Simulation summary

Nb2AuAl (P4/mmm) was studied in DFT (r2SCAN), where its Nb 4d partial density of states at the Fermi level per eV per Nb atom equals 0.92, its Au 5d partial density of states at the Fermi level per eV per Au atom equals 0.17 and its Al 3p partial density of states at the Fermi level per eV per Al atom equals 0.20.
Within r²SCAN+rVV10 with HSE06 band edges, Co on Nb's site in Au3NbTe4 (P-43m) (in the growth that favours it most) is found to have a formation energy at the VBM for charge state +3 of 3.08 eV, a formation energy at the VBM for charge state +2 of 2.54 eV, a formation energy at the VBM for charge state +1 of 2.37 eV, a formation energy at the VBM for charge state 0 of 2.22 eV, a formation energy at the VBM for charge state -1 of 2.53 eV and a formation energy at the VBM for charge state -2 of 3.63 eV.
RbTi4O8 (Cm) was studied in r²SCAN+U shifted to the HSE06 gap, where its refractive index at 589 nm approximately along c* equals 1.48, its principal refractive index at 589 nm (18° from b) equals 2.10 and its refractive index at 589 nm for light polarized at 20° to a equals 2.12.
Ba2Mg3Ga (R-3m) was studied in DFT (r2SCAN), where its density of states at the Fermi energy equals 0.80 per eV per atom.
Within DFT (r2SCAN), β-Na3AlH6 (Fm-3m) is found to have a mean Bader basin volume V_Bader of Na of 9.6 Å3, a mean Bader basin volume V_Bader of Al of 4.4 Å3 and a mean Bader basin volume V_Bader of H of 13.4 Å3.
Within rVV10, InSbSSe2 (P3m1) is found to have an enthalpy of formation of -0.4 eV atom⁻¹.
Within DFT (r2SCAN), the (001) face of CsRu4Si2As2 (P4/mmm) is found to have a WF of 1.3 eV.
A sulfur atom occupying an arsenic lattice site (S_{As}) in ZnAs2 (P43212) (Wyckoff position 8b at (0.0, 0.98, 0.87), most favourable chemical potential limit for the defect) was studied in r²SCAN with HSE06 band edges, where its formation energy at the VBM for charge state +1 equals 0.75 eV, its formation energy at the VBM for charge state 0 equals 1.83 eV and its formation energy at the VBM for charge state -1 equals 3.19 eV.